Calculated properties

r2SCAN gives SrPt₄In₆ [I4̄2m, tetragonal] a states at Fermi level with spin-orbit coupling of 0.40 per eV per atom.